DFT results

ferrosilite (FeSiO3) (Pbca) by r²SCAN+U → total magnetic moment 0.00 μB per formula unit
La2Mo5O2N7 (P4/mmm) by r2SCAN → total magnetic moment 0.00 μB per formula unit
FeSi2 (Cmce) by r²SCAN+rVV10 → total magnetic moment 0.00 μB per formula unit
ScFeB2 (Pnma) by r2SCAN → total magnetic moment 1.06 μB per formula unit
Mg2Sc7InTiTe14Se2 (R3m) by r2SCAN → total magnetic moment 0.00 μB per formula unit
USe2Cl2 (C2/m) by r²SCAN+rVV10 → total magnetic moment 0.00 μB per formula unit
Sc2B3O (R-3m) by r2SCAN → total magnetic moment 0.00 μB per formula unit
TiNiPt3Zn3 (Pm) by r2SCAN → total magnetic moment 0.00 μB per formula unit
BaAcTiS4 (P4/nmm) by HSE06 → total magnetic moment 0.00 μB per formula unit
NaAlTe2 (I4/mcm) by r²SCAN+rVV10 → total magnetic moment 0.00 μB per formula unit
Ni3IrSi4 (Pm) by r2SCAN → total magnetic moment 0.00 μB per formula unit
EuPtGe (P213) by PBEsol → total magnetic moment 6.93 μB per formula unit
Mo2O (I41/amd) by r2SCAN → total magnetic moment 0.00 μB per formula unit
Lu2GeC (P63/mmc) by r²SCAN+rVV10 → total magnetic moment 0.00 μB per formula unit
LaPdSn (P-62m) by r2SCAN → total magnetic moment 0.00 μB per formula unit
Tm2Sn2O7 (Fd-3m) by r2SCAN (remark: 4f moments left out) → total magnetic moment 0.00 μB per formula unit